First-principles data

Crystal	Space group	Theory	CBM effective mass [m_0]
Co1 Li2 Ni1 O8 P2	P2_1/m	r²SCAN+U	30.00